Task: estimate the DFT-LDA result for GeSiC2 [P-4m2].
Answer: volume of the conventional unit cell 43.80 Å³ and number of atoms in the cell 4

Task: estimate the DFT (r2SCAN) result for Co3Ni4Ga5 [Pmm2, no. 25].
Answer: unit cell volume (12 atoms) 141.5 Å³ and volume per atom 11.79 Å³

Q: What does DFT (PBEsol) give for MgAg2Cd [Fm-3m, no. 225]?
A: The conventional cell volume is 285.6 Å³, the number of formula units Z is 4 and the volume per atom is 17.85 Å³.

Task: estimate the DFT (r2SCAN) result for La2NiGe2 [C2/m, no. 12].
Answer: conventional cell volume 468.2 Å³ and number of atoms in the cell 20